Simulation summary

When Ca2Sn4BiSb3 (space group Pm) is calculated with DFT (r2SCAN), the calculated band gap is 0.00 eV.
When Th2OsAl3 (space group P6_3/mmc, hexagonal) is calculated with DFT (r2SCAN), the calculated band gap is 0.00 eV.
We ran r2SCAN+rVV10 on HAsO3 (space group P-1) and found that its calculated band gap is 3.58 eV.
When manganese aluminum (space group Pm-3m, cubic) (uniaxial strain ε = -0.75% along [111]) is calculated with hybrid DFT (HSE06), the calculated band gap is 0.00 eV.
When niobium(V) bromide (space group P-1, triclinic) is calculated with hybrid DFT (HSE06), the calculated band gap is 2.41 eV. Experiment gives NbBr5 (phase not stated) a band gap of 2.0 eV.
We ran HISS+SOC on Be2Cd2ZnTe5 (space group R3m, rhombohedral) and found that its calculated band gap is 2.15 eV.
When hafnium(IV) silicate (space group P-42_1m, tetragonal) is calculated with DD-PBE0, the calculated band gap is 5.55 eV. In the lab, HfSiO4 (amorphous) shows a band gap of 6.0 eV.
We ran hybrid DFT (HSE06) on Bi4Cu4W7O29(SeO3) (space group P1, triclinic) and found that its calculated band gap is 1.36 eV.